First-principles data

When Ti4Ru3Al [Pmmm] is calculated with r2SCAN, the shear modulus is 90.9 GPa, the Young's modulus is 237 GPa, the Poisson ratio is 0.30, the density is 7.35 g/cm³, the hydrostatic bulk modulus is 198 GPa and the universal anisotropy index is 0.49.
When triclinic C$_{20}$H$_{31}$N$_8$O$_{11}$V$_3$Zn$_2$ [#1] is calculated with r2SCAN+rVV10, the shear modulus is 8.7 GPa, the Young's modulus is 22.9 GPa, the Poisson ratio is 0.31, the density is 1.98 g/cm³, the hydrostatic bulk modulus is 18.4 GPa and the universal anisotropy index is 2.5.
We ran r2SCAN on antiperovskite CInNd$_3$ and found that its shear modulus is 49.7 GPa, its Young's modulus is 120 GPa, its Poisson ratio is 0.21, its density is 6.87 g/cm³, its hydrostatic bulk modulus is 67.8 GPa and its universal anisotropy index is 0.00.
When BaCa2Ga2 [C2/m] is calculated with r2SCAN, the shear modulus is 15.6 GPa, the Young's modulus is 39.1 GPa, the Poisson ratio is 0.26, the density is 3.45 g/cm³, the hydrostatic bulk modulus is 26.7 GPa and the universal anisotropy index is 0.69.
When orthorhombic FeMn$_5$Nb$_6$ [#71] is calculated with r2SCAN, the shear modulus is 95.5 GPa, the Young's modulus is 251 GPa, the Poisson ratio is 0.31, the density is 8.62 g/cm³, the hydrostatic bulk modulus is 223 GPa and the universal anisotropy index is 0.47.
We ran r2SCAN on kappa-phase O$_3$Re$_4$Zr$_9$ and found that its shear modulus is 81 GPa and its Young's modulus is 212 GPa.
When Sc3SbO7 [Cmcm] is calculated with r2SCAN, the shear modulus is 104 GPa, the Young's modulus is 263 GPa, the Poisson ratio is 0.27, the density is 4.86 g/cm³, the hydrostatic bulk modulus is 188 GPa and the universal anisotropy index is 0.21.
We ran r2SCAN on cubic CuNiZnZr [#216] and found that its shear modulus is 32.0 GPa, its Young's modulus is 89.5 GPa, its Poisson ratio is 0.40, its density is 8.12 g/cm³, its hydrostatic bulk modulus is 147 GPa and its universal anisotropy index is 0.01.
We ran r2SCAN+U on cubic Ca$_3$GaO$_{12}$ScSi$_3$ [#206] and found that its shear modulus is 87 GPa and its Young's modulus is 219 GPa.
We ran r2SCAN+rVV10 on monoclinic CrS$_6$V$_2$ [#13] and found that its shear modulus is 22.0 GPa, its Young's modulus is 54.9 GPa, its Poisson ratio is 0.25, its density is 3.50 g/cm³, its hydrostatic bulk modulus is 32.1 GPa and its universal anisotropy index is 5.4.
When orthorhombic ordered ZnIn$_{0.5}$Ga$_{2.5}$ [#71] is calculated with r2SCAN, the shear modulus is 11.4 GPa, the Young's modulus is 32.1 GPa, the Poisson ratio is 0.40, the density is 6.66 g/cm³, the hydrostatic bulk modulus is 54.8 GPa and the universal anisotropy index is 0.68.
When hexagonal Ho$_2$Mn$_{12}$P$_7$ [#174] is calculated with r2SCAN, the shear modulus is 78.6 GPa, the Young's modulus is 182 GPa, the Poisson ratio is 0.16, the density is 6.81 g/cm³, the hydrostatic bulk modulus is 88.6 GPa and the universal anisotropy index is 0.06.